Simulation summary

compound & symmetry & functional & n-type Seebeck coefficient S (n = 10²¹ cm⁻³, T = 600 K, τ⁻¹ ∝ DOS) [μV K⁻¹] & thermoelectric power for 10²¹ holes/cm³ at 600 K assuming a relaxation time inversely proportional to the density of states [μV K⁻¹] \\
\hline
Cs2Ti4O9 & C2/m, monoclinic & Boltzmann transport with scattering in proportion to the density of states (r2SCAN's bands fitted to HSE06's, with spin-orbit coupling) & -38 & 161 \\